Calculated properties

We ran DFT (LDA) on monoclinic RuCoNi2Si8 in No. 10 and found that its conventional cell volume is 155.9 Å³ and its number of atoms in the cell is 12.
When tetragonal K5CoO2Se in No. 123 is calculated with r2SCAN+rVV10, the conventional cell volume is 240.2 Å³ and the number of atoms in the cell is 9.
When monoclinic CsAl(CO3)2 in No. 5 is calculated with DFT-PBE, the conventional cell volume is 350.2 Å³ and the number of atoms in the cell is 20.
When monoclinic GeSe2 in No. 14 is calculated with HSE06+D3, the conventional cell volume (12 atoms) is 349.8 Å³.